First-principles data

Ta3GaAl (Cmmm) | r2SCAN+rVV10 | total magnetic moment per formula unit: 0.00 μB
CaYIn<sub>6</sub> (P4/mmm, #123) | r2SCAN meta-GGA | total magnetic moment per formula unit: 0.00 μB
orthorhombic As<sub>2</sub>O<sub>5</sub> | r2SCAN+rVV10 | total magnetic moment per formula unit: 0.00 μB
Nb<sub>2</sub>CS<sub>2</sub> (P3m1, #156) | r2SCAN+rVV10 | total magnetic moment per formula unit: 0.00 μB
Bi<sub>12</sub>NiGa<sub>11</sub>O<sub>48</sub> (Cmmm, #65) | HSE06 hybrid DFT | total magnetic moment per formula unit: 1.00 μB
Fe<sub>4</sub>ZnGa (C2/m, #12) | HSE06 hybrid DFT | total magnetic moment per formula unit: 10.08 μB
RbGeI<sub>2</sub>Cl (Cm, #8) | r2SCAN+rVV10 | total magnetic moment per formula unit: 0.00 μB
TiCo<sub>3</sub>Ga<sub>2</sub> (P-3m1, #164) | r2SCAN meta-GGA | total magnetic moment per formula unit: 0.00 μB
Co<sub>10</sub>CuRu (Cm, #8) | DFT (PBEsol) (remark: another spin order may be lower) | total magnetic moment per formula unit: 15.05 μB
MgTa<sub>2</sub>O<sub>6</sub> (Pbcn, #60) | r2SCAN+rVV10 | total magnetic moment per formula unit: 0.00 μB
layered perovskite K<sub>2</sub>NiF<sub>4</sub> | r2SCAN+U | total magnetic moment per formula unit: 0.00 μB
Sr<sub>5</sub>La<sub>2</sub>Bi<sub>2</sub>MgAlO<sub>9</sub> (Cmmm, #65) | r2SCAN meta-GGA | total magnetic moment per formula unit: 0.00 μB